Calculated properties

1. CeBr3 (space group P63/m, no. 176): r2SCAN+U Pugh's ductility index (B/G) 1.94, longitudinal wave velocity 3.13 km/s, transverse acoustic velocity 1.73 km/s, average sound velocity 1.93 km/s, Debye temperature 182 K, amorphous limit of the lattice thermal conductivity 0.37 W m-1 K-1
2. AgAlSi3O8 (space group P-1, no. 2): r²SCAN Pugh's ductility index (B/G) 2.78, longitudinal wave velocity 5.88 km/s, transverse acoustic velocity 2.90 km/s, average sound velocity 3.25 km/s, Debye temperature 411 K, amorphous limit of the lattice thermal conductivity 1.2 W m-1 K-1
3. C18H12CuIN6S2 (space group P-1, no. 2): r2SCAN+rVV10 Pugh's ductility index (B/G) 2.59, longitudinal wave velocity 3.12 km/s, transverse acoustic velocity 1.57 km/s, average sound velocity 1.76 km/s, Debye temperature 228 K, amorphous limit of the lattice thermal conductivity 0.66 W m-1 K-1
4. Ca3Zr2SnN6 (space group C2/m, no. 12): r²SCAN Pugh's ductility index (B/G) 1.45, longitudinal wave velocity 7.79 km/s, transverse acoustic velocity 4.67 km/s, average sound velocity 5.16 km/s, Debye temperature 650 K, amorphous limit of the lattice thermal conductivity 1.7 W m-1 K-1
5. Lu2Ni2In (space group P4/mbm): r²SCAN (remark: metallic, and in good metals electrons carry most of the heat) Pugh's ductility index (B/G) 2.25, longitudinal wave velocity 3.87 km/s, transverse acoustic velocity 2.04 km/s, average sound velocity 2.28 km/s, Debye temperature 257 K, amorphous limit of the lattice thermal conductivity 0.63 W m-1 K-1
6. Ba6BiSb2As (space group P21/c, no. 14): r2SCAN+rVV10 Pugh's ductility index (B/G) 3.04, longitudinal wave velocity 2.68 km/s, transverse acoustic velocity 1.28 km/s, average sound velocity 1.44 km/s, Debye temperature 120 K, amorphous limit of the lattice thermal conductivity 0.23 W m-1 K-1
7. Y2Ir3AuSi4 (space group P-4m2): r²SCAN (remark: metallic, and in good metals electrons carry most of the heat) Pugh's ductility index (B/G) 5.41, longitudinal wave velocity 4.57 km/s, transverse acoustic velocity 1.76 km/s, average sound velocity 1.99 km/s, Debye temperature 231 K, amorphous limit of the lattice thermal conductivity 0.68 W m-1 K-1
8. tetragonal KN3: r²SCAN Pugh's ductility index (B/G) 1.74, longitudinal wave velocity 4.57 km/s, transverse acoustic velocity 2.61 km/s, average sound velocity 2.90 km/s, Debye temperature 340 K, amorphous limit of the lattice thermal conductivity 0.85 W m-1 K-1
9. CuAg2Au (space group I4/mmm, no. 139): r²SCAN (remark: metallic, and in good metals electrons carry most of the heat) Pugh's ductility index (B/G) 3.90, longitudinal wave velocity 3.68 km/s, transverse acoustic velocity 1.61 km/s, average sound velocity 1.81 km/s, Debye temperature 215 K, amorphous limit of the lattice thermal conductivity 0.61 W m-1 K-1
10. Pd4Pt2Cu3 (space group C2/m, no. 12): r²SCAN (remark: metallic, and in good metals electrons carry most of the heat) Pugh's ductility index (B/G) 4.29, longitudinal wave velocity 4.34 km/s, transverse acoustic velocity 1.83 km/s, average sound velocity 2.07 km/s, Debye temperature 256 K, amorphous limit of the lattice thermal conductivity 0.77 W m-1 K-1
11. YMgInS4 (space group Imma, no. 74): r²SCAN Pugh's ductility index (B/G) 2.60, longitudinal wave velocity 5.44 km/s, transverse acoustic velocity 2.75 km/s, average sound velocity 3.08 km/s, Debye temperature 320 K, amorphous limit of the lattice thermal conductivity 0.74 W m-1 K-1
12. V4Fe3Ru2 (space group P-3m1, no. 164): r²SCAN (remark: metallic, and in good metals electrons carry most of the heat) Pugh's ductility index (B/G) 2.21, longitudinal wave velocity 6.20 km/s, transverse acoustic velocity 3.29 km/s, average sound velocity 3.68 km/s, Debye temperature 468 K, amorphous limit of the lattice thermal conductivity 1.3 W m-1 K-1
13. Ca2In8Al (space group P4/mmm, no. 123): r²SCAN (remark: metallic, and in good metals electrons carry most of the heat) Pugh's ductility index (B/G) 3.09, longitudinal wave velocity 3.22 km/s, transverse acoustic velocity 1.53 km/s, average sound velocity 1.72 km/s, Debye temperature 173 K, amorphous limit of the lattice thermal conductivity 0.40 W m-1 K-1
14. Cu2MnInSe4 (space group I-42m, no. 121): r²SCAN (remark: metallic, and in good metals electrons carry most of the heat) Pugh's ductility index (B/G) 3.71, longitudinal wave velocity 3.90 km/s, transverse acoustic velocity 1.74 km/s, average sound velocity 1.96 km/s, Debye temperature 204 K, amorphous limit of the lattice thermal conductivity 0.50 W m-1 K-1
15. SrAg2GeTe4 (space group I222, no. 23): r2SCAN+rVV10 (remark: metallic, and in good metals electrons carry most of the heat) Pugh's ductility index (B/G) 2.69, longitudinal wave velocity 2.90 km/s, transverse acoustic velocity 1.44 km/s, average sound velocity 1.62 km/s, Debye temperature 154 K, amorphous limit of the lattice thermal conductivity 0.33 W m-1 K-1
16. K2S3 (space group Cmc21, no. 36): r2SCAN+rVV10 Pugh's ductility index (B/G) 1.76, longitudinal wave velocity 4.15 km/s, transverse acoustic velocity 2.36 km/s, average sound velocity 2.62 km/s, Debye temperature 262 K, amorphous limit of the lattice thermal conductivity 0.56 W m-1 K-1
17. Ca12Ag6In (space group Im-3): r²SCAN (remark: metallic, and in good metals electrons carry most of the heat) Pugh's ductility index (B/G) 2.72, longitudinal wave velocity 3.47 km/s, transverse acoustic velocity 1.72 km/s, average sound velocity 1.93 km/s, Debye temperature 184 K, amorphous limit of the lattice thermal conductivity 0.39 W m-1 K-1
18. Sc3MgGa2 (space group P4/mmm, no. 123): r²SCAN (remark: metallic, and in good metals electrons carry most of the heat) Pugh's ductility index (B/G) 1.82, longitudinal wave velocity 5.43 km/s, transverse acoustic velocity 3.06 km/s, average sound velocity 3.40 km/s, Debye temperature 373 K, amorphous limit of the lattice thermal conductivity 0.87 W m-1 K-1
19. WCo2Ru (space group P4/mmm, no. 123): r²SCAN (remark: metallic, and in good metals electrons carry most of the heat) Pugh's ductility index (B/G) 1.63, longitudinal wave velocity 5.76 km/s, transverse acoustic velocity 3.34 km/s, average sound velocity 3.71 km/s, Debye temperature 476 K, amorphous limit of the lattice thermal conductivity 1.3 W m-1 K-1
20. NbVO5 (space group P4/nmm, no. 129): r²SCAN Pugh's ductility index (B/G) 1.96, longitudinal wave velocity 6.31 km/s, transverse acoustic velocity 3.48 km/s, average sound velocity 3.87 km/s, Debye temperature 486 K, amorphous limit of the lattice thermal conductivity 1.3 W m-1 K-1
21. KCuO (space group I4/mmm, no. 139): r²SCAN Pugh's ductility index (B/G) 2.32, longitudinal wave velocity 4.08 km/s, transverse acoustic velocity 2.13 km/s, average sound velocity 2.39 km/s, Debye temperature 264 K, amorphous limit of the lattice thermal conductivity 0.64 W m-1 K-1
22. SrCa3Mg8 (space group R3m, no. 160): r²SCAN (remark: metallic, and in good metals electrons carry most of the heat) Pugh's ductility index (B/G) 1.45, longitudinal wave velocity 5.51 km/s, transverse acoustic velocity 3.30 km/s, average sound velocity 3.65 km/s, Debye temperature 353 K, amorphous limit of the lattice thermal conductivity 0.71 W m-1 K-1
23. RbEu(SO4)2 (space group C2/c, no. 15): r²SCAN Pugh's ductility index (B/G) 1.85, longitudinal wave velocity 3.71 km/s, transverse acoustic velocity 2.08 km/s, average sound velocity 2.31 km/s, Debye temperature 285 K, amorphous limit of the lattice thermal conductivity 0.75 W m-1 K-1
24. NbGaGe (space group Cmcm): r²SCAN (remark: metallic, and in good metals electrons carry most of the heat) Pugh's ductility index (B/G) 1.52, longitudinal wave velocity 5.84 km/s, transverse acoustic velocity 3.46 km/s, average sound velocity 3.83 km/s, Debye temperature 450 K, amorphous limit of the lattice thermal conductivity 1.1 W m-1 K-1